1. tetragonal magnesium mercury selenide Mg$_2$Hg$_3$Se$_5$ (No. 119): r2SCAN volume of the unit cell 564.1 Å³, number of formula units Z 2
2. monoclinic La$_2$AlSbTe$_6$ (No. 8): LDA volume of the unit cell (20 atoms) 683.6 Å³
3. Cu4SiP8 (I41/a): PBEsol volume of the unit cell (Z = 4) 826.3 Å³
4. tetragonal Ag$_2$PbGeSe$_4$ (No. 82): PBE volume of the unit cell (Z = 2) 475.1 Å³